DFT results

According to rev-vdW-DF2, C14 ZrMn<sub>2</sub> [P6<sub>3</sub>/mmc] (ferromagnetic) has a mean density of states in a window of roughly ±0.4 eV centred on E<sub>F</sub> of 1.321 states/eV per atom, a spin polarization P close to the Fermi level of 11.46 % and a maximum local spin moment of 0.907 Bohr magnetons.

According to PBEsol, Zr<sub>2</sub>AuAg [I4/mmm] has a mean density of states in a window of roughly ±0.4 eV centred on E<sub>F</sub> of 0.922 states/eV per atom.

According to HSEsol, TaCu<sub>2</sub> [I4/mmm] has a mean density of states in a window of roughly ±0.4 eV centred on E<sub>F</sub> of 0.582 states/eV per atom and a highest phonon frequency at q = 0 for the cell used in the calculation of 228.0 cm^-1.

According to HSE06, Al substituting for Zn in CaZnF5 [C2/c] (1 in 4) has a mean density of states in a window of roughly ±0.4 eV centred on E<sub>F</sub> of 0.272 states/eV per atom.

According to optB86b-vdW, a Cl<sub>S</sub> center (next to 2 Ta and 1 V) in Ta<sub>2</sub>MoVS<sub>8</sub> [Pmm2] (with 12.5% chlorine) has a mean density of states in a window of roughly ±0.4 eV centred on E<sub>F</sub> of 0.469 states/eV per atom, a total spin magnetic moment of the cell of 0.000 Bohr magnetons and a maximum local spin moment of 0.000 Bohr magnetons.

At the PBEsol level, Ca<sub>2</sub>NiPd [Immm] shows a mean density of states in a window of roughly ±0.4 eV centred on E<sub>F</sub> of 0.463 states/eV per atom.

According to HISS, a Vac<sub>O</sub><sup>×</sup> center in Y<sub>2</sub>Sc<sub>4</sub>Ge<sub>3</sub>O<sub>2</sub> [I4/mmm] (33-atom supercell) has a mean density of states in a window of roughly ±0.4 eV centred on E<sub>F</sub> of 0.454 states/eV per atom.

According to PBEsol, BaIrGe<sub>3</sub> [Fmm2] has a mean density of states in a window of roughly ±0.4 eV centred on E<sub>F</sub> of 0.396 states/eV per atom.